* Li2Ba3Fe4As6 (C2/m): r2SCAN+DMFT at 600 K with no U on the anions and a fixed double counting, paramagnetic, from the conductivity under 0.5 eV (remark: as a metal, which may be false) plasma energy of the conductivity under 0.5 eV by DMFT 2.29 eV